Simulation summary

[MACE-MPA-0 (machine-learned potential)] C2 Ca1 Cd1 O6 (R-3): cell volume (hexagonal axes) = 370.8 Å³, number of atoms in the cell = 30
[PET-MAD-S 1.6 (machine-learned potential)] mercury zinc telluride (Hg3ZnTe4) (I-42m): unit cell volume (16 atoms) = 537.1 Å³
[r2SCAN] titanium gallium nitride (Ti3Ga2N) (P4_132): volume of the conventional unit cell = 319.2 Å³, number of atoms in the cell = 24
[r2SCAN] As1 Cu1 Li2 O4 (Pmn2_1): unit cell volume = 173.9 Å³, number of formula units Z = 2, volume per atom = 10.87 Å³
[HSE06] Be1 C1 N2 (I-4m2): unit cell volume = 75.68 Å³, number of atoms in the cell = 8
[r2SCAN] thallium cadmium zirconium fluoride (TlCdZrF7) (Cmcm): volume of the unit cell (40 atoms) = 644.4 Å³
[LDA] GaAl2N3 (I4/mmm): unit-cell volume = 102.3 Å³, number of formula units Z = 2, volume per atom = 8.522 Å³
[PBEsol] Cd3 Se1 Te2 (P-3m1): volume of the conventional unit cell = 153.0 Å³, number of atoms in the cell = 6, volume per atom = 25.50 Å³
[HSE06] B2 VRu (Pm-3m) (remark: doubtful: a missing or small moment may come from starting with too little spin, or none): unit cell volume = 26.20 Å³, number of formula units Z = 1, volume per atom = 13.10 Å³
[OFR2] thulium(III) sulfide (Ia-3): unit-cell volume = 1903 Å³, number of formula units Z = 16
[AM05] Sb1 Sc2 Se1 (R-3m): volume of the unit cell (hexagonal axes) = 264.2 Å³, number of formula units Z = 3
[MACE-MPA-0 (machine-learned potential)] barium strontium hafnium oxide (Ba2SrHf3O9) (P4/mmm): volume of the unit cell = 219.6 Å³, number of atoms in the cell = 15, volume per atom = 14.64 Å³
[r2SCAN] Ba1 Na2 Se4 Si1 (I-42m): unit cell volume = 449.4 Å³, number of atoms in the cell = 16
[rev-vdW-DF2] rock salt lithium chloride (Fm-3m): cell volume (Z = 4) = 133.6 Å³
[rVV10] Cl4 Sb4 Se3 Te1 (P3m1): volume of the conventional unit cell (Z = 1) = 353.9 Å³
[PBEsol] sodium nickel oxide (Na2NiO2) (I4/mmm) (remark: not the ground state): unit cell volume (Z = 2) = 139.1 Å³, volume per atom = 13.91 Å³
[LDA] rhombohedral lithium niobate (R3c): conventional cell volume (hexagonal axes, Z = 6) = 305.0 Å³
[PET-OMAD-S (machine-learned potential)] Ca-Ag-Bi compound CaAgBi (P6_3mc): volume of the conventional unit cell = 153.7 Å³, number of atoms in the cell = 6, volume per atom = 25.61 Å³
[rVV10] Rb2CdSnCl6 (R-3): volume of the unit cell (hexagonal axes) = 913.0 Å³, number of atoms in the cell = 30, volume per atom = 30.43 Å³
[MACE-MPA-0 (machine-learned potential)] Ni-Co-Ga compound Ni3Co4Ga (P4/mmm): volume of the conventional unit cell = 90.19 Å³, number of atoms in the cell = 8
[r²SCAN+rVV10] Rb2Pt3Te4 (Fddd): unit cell volume (Z = 8) = 2234 Å³
[r2SCAN] gold iridium oxide (Au2IrO3) (Pm): unit cell volume (78 atoms) = 1122 Å³
[r²SCAN+rVV10] strontium palladium phosphide (Sr2Pd4P3) (I-4m2): conventional cell volume (Z = 2) = 338.5 Å³
[r²SCAN+D3(BJ)] wurtzite AlN (P63mc): unit-cell volume (4 atoms) = 41.22 Å³